First-principles data

1. magnesium phosphide (Mg3P2) (space group No. 164): PET-MAD-S 1.6 (machine-learned potential) cell volume V 96.96 Å³, number of atoms in the cell 5
2. bcc vanadium: MACE-MPA-0 (machine-learned potential) cell volume V (2 atoms) 26.45 Å³, volume per atom 13.22 Å³
3. Ti4C3O (space group No. 221): MACE-MPA-0 (machine-learned potential) cell volume V 80.15 Å³, number of formula units Z 1
4. BaCoSiO4 (space group P63): r2SCAN+U+rVV10 unit cell volume (Z = 6) 617.8 Å³, volume per atom 14.71 Å³